Computed values

We ran r2SCAN+U+rVV10 on monoclinic CrAlCl6 (C2, monoclinic) and found that its unit cell volume (16 atoms) is 355.0 Å³ and its volume per atom is 22.19 Å³.

We ran optPBE-vdW on tetragonal Cu2NbTiSi4 (P4mm, tetragonal) and found that its cell volume V (Z = 1) is 114.0 Å³.

When cubic Ag3Pd (Pm-3m, cubic) is calculated with LDA, the unit-cell volume is 62.12 Å³ and the number of atoms in the cell is 4.

We ran GGA-PBEsol on B2 ZnLu and found that its unit cell volume (2 atoms) is 40.51 Å³ and its volume per atom is 20.26 Å³.